First-principles data

r2SCAN+rVV10 predicts that InPF6 (space group R-3, no. 148) has a conventional cell volume (hexagonal axes) of 330.2 Å³, a number of atoms in the cell of 24 and a volume per atom of 13.76 Å³. PBEsol predicts that Ir4CuGa3 (space group I4/mmm, no. 139) has a conventional cell volume of 214.9 Å³ and a number of atoms in the cell of 16.